Calculated properties

- Ga-1212 (GaCu2PrSr2O7), (310) surface plane, top layer Cu, then Sr, from the bulk band edges: DFT (r2SCAN) (remark: 4f levels left out) E_vac − E_VBM 4.0 eV
- Sn3TiO8 (Immm), (011) surface plane, top layer 2 O, then 2 Sn, from the bulk band edges: DFT (r2SCAN) E_vac − E_VBM 8.3 eV